First-principles data

rhombohedral CCr2In [R3m] | r²SCAN+rVV10 | cell volume (hexagonal axes, Z = 3): 146.5 Å³
GdC2 [I4/mmm] | PBE0 | volume of the conventional unit cell: 86.82 Å³ | number of formula units Z: 2
RbLiZrSe3 [P21/m] | r²SCAN+rVV10 | unit cell volume (Z = 2): 322.3 Å³ | volume per atom: 26.86 Å³
rhombohedral Ga3MgNi4 [R-3m] | DFT (PBEsol) | unit cell volume (hexagonal axes, 24 atoms): 292.6 Å³ | volume per atom: 12.19 Å³
Lu2C3N6 [C2/m] | optB88-vdW | unit cell volume (Z = 2): 266.1 Å³
orthorhombic HfS4Sr2 [Pbam] | PET-OMAD-S (machine-learned potential) | unit cell volume (14 atoms): 337.0 Å³ | volume per atom: 24.07 Å³
hexagonal GeSe [P63mc] | DFT (r2SCAN) | volume of the conventional unit cell: 113.6 Å³ | number of atoms in the cell: 4
orthorhombic AlO3V [Pnma] | DFT (PBEsol) | unit-cell volume (20 atoms): 176.3 Å³
rock-salt OZn | PBEsol0 | unit cell volume (8 atoms): 76.18 Å³
monoclinic Au4Th [C2/m] | DFT (r2SCAN) | unit-cell volume: 210.2 Å³ | number of formula units Z: 2 | volume per atom: 21.02 Å³
tetragonal CuMgSb4Sn2 [I-4] | PET-OMAD-S (machine-learned potential) | unit-cell volume: 1510 Å³ | number of formula units Z: 6
Ga4InAs5 [I-4m2] | DFT (LDA) | unit cell volume: 464.8 Å³ | number of formula units Z: 2